We ran r2SCAN on RhLiO$_3$ (space group R3c) and found that its crystal density is 5.48 g/cm³, its cohesive energy is 4.26 eV atom⁻¹ and its density of states at the Fermi level is 0.293 per eV per atom. When Al$_3$BP$_4$O$_{16}$ (space group I$\bar{4}$) is calculated with r2SCAN, the crystal density is 2.38 g/cm³, the energy above the lowest-energy combination of other phases is 15 meV/atom and the cohesive energy is 5.91 eV atom⁻¹. When PtMgF$_6$ (space group R$\bar{3}$) is calculated with r2SCAN, the crystal density is 5.65 g/cm³ and the cohesive energy is 4.01 eV atom⁻¹. We ran r2SCAN on PdZnK$_2$F$_6$ (space group P4/mmm) and found that its crystal density is 4.18 g/cm³, its energy above the lowest-energy combination of other phases is 3 meV/atom and its cohesive energy is 3.72 eV atom⁻¹. When the lithium iron gold arsenide Li2FeAuAs2 (space group P-4m2, No. 115) is calculated with r2SCAN, the crystal density is 6.45 g/cm³, the energy above the lowest-energy combination of other phases is 125 meV/atom and the cohesive energy is 3.18 eV atom⁻¹. When FeMgO$_2$ (space group C2/m) is calculated with r²SCAN+U, the crystal density is 4.74 g/cm³. We ran r2SCAN on NbScRa$_2$O$_6$ (space group R$\bar{3}$m) and found that its crystal density is 7.79 g/cm³ and its cohesive energy is 6.36 eV atom⁻¹. When Tl$_2$PtSrBa$_4$ (space group Fmmm) is calculated with PBE, the crystal density is 6.24 g/cm³, the energy above the lowest-energy combination of other phases is 30 meV/atom, the cohesive energy is 2.78 eV atom⁻¹ and the density of states at the Fermi level is 1.07 per eV per atom.